Formula	Symmetry	System	Theory	Remark	Result
TiGeO4	Cmmm, No. 65	Nb substitutional on Ti	r2SCAN with HSE06 band edges	further charges may be stable	zero-phonon line for hole capture in charge state 0 2.66 eV; relaxation energy E_rel (hole capture, initial charge 0) 0.71 eV; average phonon energy for hole capture in charge state 0 77 meV; lower limit of the Huang-Rhys parameter for hole capture at q = 0 9.1; classical activation barrier to radiationless hole capture at a centre of charge 0 1.35 eV; PL peak position for radiative hole capture by the 0 charge state 1.95 eV
Li3P7	P212121, No. 19	O substitutional on P, Wyckoff position 4a (0.03, 0.93, 0.23)	r2SCAN with HSE06 band edges	-	ZPL position for electron capture by a center of charge 0 1.54 eV; reorganization energy for electron capture by the q = 0 defect 0.55 eV; average phonon energy ⟨ħω⟩ for electron trapping at a defect of charge 0 30 meV; lower bound to the Huang-Rhys S factor for electron capture at a centre in charge state 0 18.5; classical electron capture barrier for charge state 0 0.45 eV; emission peak energy for radiative electron capture in charge state 0 0.99 eV
cubic Y2O3	-	Sb substitutional on Y, Wyckoff position 8a (0, 0, 0)	r2SCAN with HSE06 band edges	-	ZPL position for electron capture by a center of charge +1 2.86 eV; reorganization energy for electron capture by the q = +1 defect 1.19 eV; average phonon energy ⟨ħω⟩ for electron trapping at a defect of charge +1 55 meV; lower bound to the Huang-Rhys S factor for electron capture at a centre in charge state +1 21.5; classical electron capture barrier for charge state +1 0.58 eV; emission peak energy for radiative electron capture in charge state +1 1.67 eV
chalcopyrite ZnSiP2	I-42d, No. 122	P self-interstitial	r2SCAN with HSE06 band edges	-	ZPL position for electron capture by a center of charge +1 1.04 eV; reorganization energy for electron capture by the q = +1 defect 0.81 eV
scheelite-type ZrGeO4	-	vacant Ge site	r2SCAN with HSE06 band edges	-	ZPL position for electron capture by a center of charge -2 3.12 eV; classical electron capture barrier for charge state -2 0.00 eV
BeCd4Se5	I-4, No. 82	F substitutional on Se, Wyckoff site 8g, x = 0.09, y = 0.82, z = 0.78	r2SCAN+rVV10 with HSE06 band edges	-	zero-phonon line for hole capture in charge state -1 1.11 eV; relaxation energy E_rel (hole capture, initial charge -1) 0.53 eV; average phonon energy for hole capture in charge state -1 16 meV; lower limit of the Huang-Rhys parameter for hole capture at q = -1 32.7; classical activation barrier to radiationless hole capture at a centre of charge -1 0.16 eV; PL peak position for radiative hole capture by the -1 charge state 0.58 eV
NbAlBaO5	C2/c, No. 15	O self-interstitial	r2SCAN with HSE06 band edges	further charges may be stable	zero-phonon line for hole capture in charge state -2 2.66 eV; relaxation energy E_rel (hole capture, initial charge -2) 1.82 eV; PL peak position for radiative hole capture by the -2 charge state 0.84 eV; full width at half maximum of the emission band at room temperature for hole capture at charge -2 0.77 eV
orthorhombic perovskite AlScO3	-	Mg substitutional on Sc	r2SCAN with HSE06 band edges	further charges may be stable	ZPL position for electron capture by a center of charge 0 5.58 eV; reorganization energy for electron capture by the q = 0 defect 1.41 eV; average phonon energy ⟨ħω⟩ for electron trapping at a defect of charge 0 64 meV; lower bound to the Huang-Rhys S factor for electron capture at a centre in charge state 0 22.0; classical electron capture barrier for charge state 0 3.09 eV; emission peak energy for radiative electron capture in charge state 0 4.17 eV
ordered InAs0.5P0.5	P-4m2, No. 115	Cr substitutional on In	r2SCAN+rVV10 with HSE06 band edges	-	ZPL position for electron capture by a center of charge +1 0.66 eV; reorganization energy for electron capture by the q = +1 defect 0.22 eV; average phonon energy ⟨ħω⟩ for electron trapping at a defect of charge +1 28 meV; lower bound to the Huang-Rhys S factor for electron capture at a centre in charge state +1 8.1; classical electron capture barrier for charge state +1 0.21 eV; emission peak energy for radiative electron capture in charge state +1 0.44 eV
VCa3N3	Cmcm, No. 63	O substitutional on N, Wyckoff site 8g, x = 0.19, y = 0.62, z = 0.25	r2SCAN with HSE06 band edges	further charges may be stable	zero-phonon line for hole capture in charge state 0 1.30 eV; relaxation energy E_rel (hole capture, initial charge 0) 0.50 eV; average phonon energy for hole capture in charge state 0 66 meV; lower limit of the Huang-Rhys parameter for hole capture at q = 0 7.6; classical activation barrier to radiationless hole capture at a centre of charge 0 0.32 eV; PL peak position for radiative hole capture by the 0 charge state 0.80 eV
BaGe2O5	Cmce, No. 64	Co substitutional on Ge, 8f lattice site located at 0, 0.17, 0.82	r2SCAN with HSE06 band edges	-	zero-phonon line for hole capture in charge state -1 2.04 eV; relaxation energy E_rel (hole capture, initial charge -1) 0.69 eV; average phonon energy for hole capture in charge state -1 64 meV; lower limit of the Huang-Rhys parameter for hole capture at q = -1 10.7; classical activation barrier to radiationless hole capture at a centre of charge -1 0.67 eV; PL peak position for radiative hole capture by the -1 charge state 1.35 eV
Ir3Ta2MgSb3	Cc, No. 9	N substitutional on Sb, Wyckoff position 4a (0.27, 0.42, 0.75)	r2SCAN with HSE06 band edges	further charges may be stable	zero-phonon line for hole capture in charge state -4 0.84 eV; relaxation energy E_rel (hole capture, initial charge -4) 0.07 eV; PL peak position for radiative hole capture by the -4 charge state 0.76 eV; full width at half maximum of the emission band at room temperature for hole capture at charge -4 0.14 eV
InMg2CuS4	I-42m, No. 121	Ni substitutional on Mg	r2SCAN with HSE06 band edges	further charges may be stable	ZPL position for electron capture by a center of charge +1 1.77 eV; reorganization energy for electron capture by the q = +1 defect 0.22 eV; average phonon energy ⟨ħω⟩ for electron trapping at a defect of charge +1 30 meV; lower bound to the Huang-Rhys S factor for electron capture at a centre in charge state +1 7.3; classical electron capture barrier for charge state +1 2.75 eV; emission peak energy for radiative electron capture in charge state +1 1.55 eV
In3AsSe6	P-1, No. 2	N substitutional on Se, 2i position, fractional coordinates 0.29, 0.34, 0.86	r2SCAN+rVV10 with HSE06 band edges	further charges may be stable	ZPL position for electron capture by a center of charge 0 1.13 eV; reorganization energy for electron capture by the q = 0 defect 0.63 eV; average phonon energy ⟨ħω⟩ for electron trapping at a defect of charge 0 27 meV; lower bound to the Huang-Rhys S factor for electron capture at a centre in charge state 0 23.5; classical electron capture barrier for charge state 0 0.10 eV; emission peak energy for radiative electron capture in charge state 0 0.50 eV
ordered Sr0.25Ca0.75Te	Cmmm, No. 65	Te self-interstitial	r2SCAN+rVV10 with HSE06 band edges	-	ZPL position for electron capture by a center of charge +1 2.08 eV; reorganization energy for electron capture by the q = +1 defect 0.31 eV; average phonon energy ⟨ħω⟩ for electron trapping at a defect of charge +1 18 meV; classical electron capture barrier for charge state +1 2.56 eV; emission peak energy for radiative electron capture in charge state +1 1.78 eV; free-to-bound emission linewidth at room temperature (electron capture in charge state +1) 0.30 eV
RbBaScSi3O9	P21/c	K on Ba's site	r2SCAN with HSE06 band edges	further charges may be stable	ZPL position for electron capture by a center of charge 0 5.02 eV; reorganization energy for electron capture by the q = 0 defect 1.36 eV; average phonon energy ⟨ħω⟩ for electron trapping at a defect of charge 0 74 meV; lower bound to the Huang-Rhys S factor for electron capture at a centre in charge state 0 18.4; classical electron capture barrier for charge state 0 2.46 eV; emission peak energy for radiative electron capture in charge state 0 3.66 eV
BaMo4O8(PO4)2	I-42m	N on O's site, site 8i at 0.13 0.13 0.59	r2SCAN with HSE06 band edges	-	ZPL position for electron capture by a center of charge 0 1.23 eV; reorganization energy for electron capture by the q = 0 defect 0.70 eV; average phonon energy ⟨ħω⟩ for electron trapping at a defect of charge 0 74 meV; lower bound to the Huang-Rhys S factor for electron capture at a centre in charge state 0 9.4; classical electron capture barrier for charge state 0 0.10 eV
GaLaSrO4	I4mm, No. 107	Mg substitutional on La	r2SCAN with HSE06 band edges	further charges may be stable	ZPL position for electron capture by a center of charge 0 3.20 eV; reorganization energy for electron capture by the q = 0 defect 0.98 eV; average phonon energy ⟨ħω⟩ for electron trapping at a defect of charge 0 45 meV; lower bound to the Huang-Rhys S factor for electron capture at a centre in charge state 0 22.1; classical electron capture barrier for charge state 0 1.25 eV; emission peak energy for radiative electron capture in charge state 0 2.22 eV
SnCaO3	R-3, No. 148	vacant O site	r2SCAN with HSE06 band edges	further charges may be stable	zero-phonon line for hole capture in charge state +1 2.62 eV; relaxation energy E_rel (hole capture, initial charge +1) 1.27 eV; average phonon energy for hole capture in charge state +1 43 meV; lower limit of the Huang-Rhys parameter for hole capture at q = +1 29.4; classical activation barrier to radiationless hole capture at a centre of charge +1 0.36 eV; PL peak position for radiative hole capture by the +1 charge state 1.35 eV
BaInGaF6	P3m1	Ba on In's site	r2SCAN with HSE06 band edges	-	zero-phonon line for hole capture in charge state 0 3.23 eV; relaxation energy E_rel (hole capture, initial charge 0) 2.44 eV; average phonon energy for hole capture in charge state 0 40 meV; lower limit of the Huang-Rhys parameter for hole capture at q = 0 60.3; classical activation barrier to radiationless hole capture at a centre of charge 0 0.07 eV
antifluorite Mg2Ge	-	Co substitutional on Mg	r2SCAN with HSE06 band edges	-	ZPL position for electron capture by a center of charge 0 0.29 eV; reorganization energy for electron capture by the q = 0 defect 0.14 eV; average phonon energy ⟨ħω⟩ for electron trapping at a defect of charge 0 24 meV; lower bound to the Huang-Rhys S factor for electron capture at a centre in charge state 0 5.8; classical electron capture barrier for charge state 0 0.04 eV
ZrW2O8	P213	Er on Zr's site	r2SCAN with HSE06 band edges	-	ZPL position for electron capture by a center of charge 0 3.70 eV; reorganization energy for electron capture by the q = 0 defect 1.55 eV; average phonon energy ⟨ħω⟩ for electron trapping at a defect of charge 0 59 meV; lower bound to the Huang-Rhys S factor for electron capture at a centre in charge state 0 26.0; classical electron capture barrier for charge state 0 0.75 eV; emission peak energy for radiative electron capture in charge state 0 2.15 eV
Nb2ZrZnO8	P2, No. 3	Li substitutional on Zn	r2SCAN with HSE06 band edges	-	ZPL position for electron capture by a center of charge 0 3.91 eV; reorganization energy for electron capture by the q = 0 defect 1.07 eV; average phonon energy ⟨ħω⟩ for electron trapping at a defect of charge 0 61 meV; lower bound to the Huang-Rhys S factor for electron capture at a centre in charge state 0 17.5; classical electron capture barrier for charge state 0 1.88 eV; emission peak energy for radiative electron capture in charge state 0 2.84 eV
Ti2Sm2O5S2	I4/mmm, No. 139	Ti antisite on the Sm site	r2SCAN with HSE06 band edges	further charges may be stable	zero-phonon line for hole capture in charge state 0 1.56 eV; relaxation energy E_rel (hole capture, initial charge 0) 0.46 eV; average phonon energy for hole capture in charge state 0 56 meV; lower limit of the Huang-Rhys parameter for hole capture at q = 0 8.2; classical activation barrier to radiationless hole capture at a centre of charge 0 0.65 eV; PL peak position for radiative hole capture by the 0 charge state 1.09 eV
SrWO4	P4/nbm	Li on Sr's site	r2SCAN with HSE06 band edges	-	ZPL position for electron capture by a center of charge 0 3.85 eV; reorganization energy for electron capture by the q = 0 defect 1.47 eV; average phonon energy ⟨ħω⟩ for electron trapping at a defect of charge 0 62 meV; classical electron capture barrier for charge state 0 0.96 eV; emission peak energy for radiative electron capture in charge state 0 2.38 eV; free-to-bound emission linewidth at room temperature (electron capture in charge state 0) 0.78 eV
AlCd2AgTe4	I-42m, No. 121	Cr substitutional on Al	r2SCAN+rVV10 with HSE06 band edges	-	zero-phonon line for hole capture in charge state -1 1.05 eV; relaxation energy E_rel (hole capture, initial charge -1) 0.17 eV; average phonon energy for hole capture in charge state -1 14 meV; lower limit of the Huang-Rhys parameter for hole capture at q = -1 12.0; classical activation barrier to radiationless hole capture at a centre of charge -1 1.15 eV; PL peak position for radiative hole capture by the -1 charge state 0.88 eV
Ga3O7P	R3m, No. 160	Mg substitutional on Ga	r2SCAN with HSE06 band edges	further charges may be stable	ZPL position for electron capture by a center of charge 0 3.56 eV; reorganization energy for electron capture by the q = 0 defect 1.38 eV; average phonon energy ⟨ħω⟩ for electron trapping at a defect of charge 0 60 meV; lower bound to the Huang-Rhys S factor for electron capture at a centre in charge state 0 22.8; classical electron capture barrier for charge state 0 0.87 eV; emission peak energy for radiative electron capture in charge state 0 2.18 eV
spinel Sn3N4	-	N self-interstitial	r2SCAN with HSE06 band edges	further charges may be stable	ZPL position for electron capture by a center of charge +3 0.86 eV; reorganization energy for electron capture by the q = +3 defect 1.13 eV
SrZr4As6O24	R-3, No. 148	Li substitutional on Sr	r2SCAN with HSE06 band edges	-	ZPL position for electron capture by a center of charge 0 4.87 eV; reorganization energy for electron capture by the q = 0 defect 1.64 eV; average phonon energy ⟨ħω⟩ for electron trapping at a defect of charge 0 62 meV; lower bound to the Huang-Rhys S factor for electron capture at a centre in charge state 0 26.4; classical electron capture barrier for charge state 0 1.58 eV; emission peak energy for radiative electron capture in charge state 0 3.23 eV
stibnite-type Bi2S3	-	N substitutional on S, 4c position, (x, y, z) = (0.21, 0.25, 0.31)	r2SCAN+rVV10 with HSE06 band edges	-	ZPL position for electron capture by a center of charge 0 1.48 eV; average phonon energy ⟨ħω⟩ for electron trapping at a defect of charge 0 20 meV
RbNaZn2P2	P-3m1	P vacancy	r2SCAN with HSE06 band edges	further charges may be stable	zero-phonon line for hole capture in charge state -1 1.12 eV; relaxation energy E_rel (hole capture, initial charge -1) 0.29 eV; PL peak position for radiative hole capture by the -1 charge state 0.83 eV; full width at half maximum of the emission band at room temperature for hole capture at charge -1 0.29 eV
B1 CaS	-	vacant S site	r2SCAN with HSE06 band edges	further charges may be stable	ZPL position for electron capture by a center of charge +2 1.84 eV; reorganization energy for electron capture by the q = +2 defect 0.53 eV; average phonon energy ⟨ħω⟩ for electron trapping at a defect of charge +2 31 meV; lower bound to the Huang-Rhys S factor for electron capture at a centre in charge state +2 17.1; classical electron capture barrier for charge state +2 0.82 eV; emission peak energy for radiative electron capture in charge state +2 1.32 eV